compound, symmetry, system, functional, isomer shift against Ru metal (Ru) [mm/s], quadrupole coupling (Ru) [mm/s], field gradient Vzz (Ru) [×10²¹ V/m²], field gradient's asymmetry (Ru)
ScRuSbO6, P42nm, 99Ru Mössbauer spectrum, DFT-r2SCAN, -0.27, 1.38, 17.8, 0.19
post-perovskite calcium ruthenium trioxide, -, Ru-99 Mossbauer data, DFT-r2SCAN, -0.22, 1.00, 12.9, 0.05
RuPr3Cl3, "Pnma, no. 62", Ru-99 Mossbauer data, r2SCAN+rVV10, 0.18, -1.58, -20.3, 0.10